DFT results

Crystal  Symmetry  Theory  Remark  Magnetic moment per formula unit [μB]
trigonal Sr₅V₃Ni₂O₁₅  P3̄m1  PBE+U  another spin order may be lower  3.02
RbMnSe2  I-4m2  r2SCAN+rVV10  -  4.0
tetragonal Li₄CaO  I4/mmm  r²SCAN  -  0.00
monoclinic Ba₂SrNiO₄  C2/c  PBEsol+SOC  another spin order may be lower  1.99
orthorhombic GdPd  Cmcm  rev-vdW-DF2  in its own antiferromagnetic order  0.00
orthorhombic TbNiC₂  Amm2  MS-B86bl  other calculations of this phase find no net moment  5.94
tetragonal TlTaO₃  P4mm  r2SCAN+rVV10  -  0.00
tetragonal BaCaZr₂O₆  I4mm  r²SCAN  -  0.00